First-principles data

Calculations on Ba₆Sr₂RhPt [Fm-3m] with r2SCAN yield an occupation n_5p per Ba atom of 6.0, a band center ε_5p − EF of occupied Ba states of -14.09 eV, an occupation n_4d per Rh atom of 9.1, a band center ε_4d − EF of occupied Rh states of -1.57 eV, an occupation n_5d per Pt atom of 9.5 and a band center ε_5d − EF of occupied Pt states of -2.73 eV.